First-principles data

ordered CuGa$_{0.5}$In$_{0.5}$O$_2$ [P$\bar{3}$m1, No. 164] by HSE06 → computed VBM–CBM gap 1.85 eV
Tl3Nd3NpS8 [R-3m] by r2SCAN+rVV10 → hole effective mass m$_h$* in the (001) plane 0.63 m_e, effective hole mass along the crystallographic c axis 0.26 m_e
Y$_4$As$_3$ [R$\bar{3}$m, No. 166] by r²SCAN → λ × mean-squared phonon energy from r2SCAN (SOC correction included, if any) 53 meV², r2SCAN logarithmically averaged phonon energy ħω_log, with the spin-orbit coupling correction if any 12.1 meV
Sc$_5$MgIn$_2$ [Amm2, No. 38] by r²SCAN → number of electrons in occupied 3d states per Sc atom 1.9, normalized first moment of the occupied Sc 3d projected density of states about E$_F$ -1.15 eV, number of electrons in occupied 5s states per In atom 1.3, normalized first moment of the occupied In 5s projected density of states about E$_F$ -5.89 eV, number of electrons in occupied 5p states per In atom 3.0, normalized first moment of the occupied In 5p projected density of states about E$_F$ -1.99 eV